DFT results

According to r²SCAN+rVV10, AgV2F12 [P-1] has an effective electron mass along a direction 6° from [010] of 18 m₀.
At the r2SCAN meta-GGA level, LaCu9Zn3 [C2/m] shows a calculated bandgap energy of 0.00 eV.
At the r2SCAN meta-GGA level, MnRh4Sn2 [R-3m] shows a mean atoms-in-molecules (AIM) basin volume for Mn of 10.2 Å3, a mean atoms-in-molecules (AIM) basin volume for Rh of 18.7 Å3 and a mean atoms-in-molecules (AIM) basin volume for Sn of 15.7 Å3.
According to HSE06 hybrid DFT, lead niobate (PbNb2O6) [R3] has a calculated bandgap energy of 4.08 eV.